DFT results

r2SCAN+U predicts that trigonal manganese niobium oxide Mn3Nb6O11 (space group P-3m1) has a volume of the conventional unit cell of 245.2 Å³ and a number of formula units Z of 1.